Computed values

r²SCAN+rVV10 run on elemental barium (Ba) (space group Im3̄m) finished: cell volume V (2 atoms) = 125.5 Å³, volume per atom = 62.74 Å³
optB88-vdW run on HfSSe (space group R3m) finished: cell volume V (hexagonal axes) = 213.6 Å³, number of atoms in the cell = 9, volume per atom = 23.74 Å³
DFT (r2SCAN) run on (SOCl₂)₂(Cl₂) (space group C2/m) finished: unit cell volume = 578.8 Å³, number of atoms in the cell = 20
DFT (LDA) run on CdHfN₂ (space group P3m1) finished: volume of the unit cell = 52.22 Å³, number of atoms in the cell = 4